| formula | space group | method | result |
|---|---|---|---|
| Th2SbTe | R-3m, rhombohedral | r2SCAN meta-GGA | conventional cell volume (hexagonal axes, Z = 3) 384.2 Å³ |
| KAlGe | Pnma | HSEsol | conventional cell volume (Z = 4) 269.9 Å³ |
| CaO3 | Aea2 | Hartree-Fock | conventional cell volume 201.6 Å³; number of atoms in the cell 16 |
| NaTaTe2 | P31m, trigonal | r2SCAN+rVV10 | conventional cell volume (12 atoms) 311.0 Å³ |
| CaCu6Si2 | P4/mmm, tetragonal | PET-OMAD-S (machine-learned potential) | conventional cell volume 124.5 Å³; number of formula units Z 1; volume per atom 13.83 Å³ |
| BeCdSi2As4 | I-4 | DFT-LDA | conventional cell volume (Z = 2) 330.2 Å³; volume per atom 20.64 Å³ |
| VPdS2 | P-6m2, hexagonal | DFT (PBEsol) | conventional cell volume 60.72 Å³; number of atoms in the cell 4; volume per atom 15.18 Å³ |
| wurtzite BP | P63mc | PBE+D4 | conventional cell volume (Z = 2) 45.56 Å³; volume per atom 11.39 Å³ |
| Sr2GeS3 | C2/c | WC | conventional cell volume 602.3 Å³; number of atoms in the cell 24 |
| SnNBr | R-3m, rhombohedral | MACE-MPA-0+D3(BJ) (machine-learned potential) | conventional cell volume (hexagonal axes) 350.7 Å³; number of formula units Z 6 |
| Rb2Te | Pbcm, orthorhombic | r2SCAN meta-GGA | conventional cell volume (Z = 4) 605.2 Å³ |
| TiP4 | Cmmm, orthorhombic | HSE06 hybrid DFT | conventional cell volume 159.3 Å³; number of atoms in the cell 10 |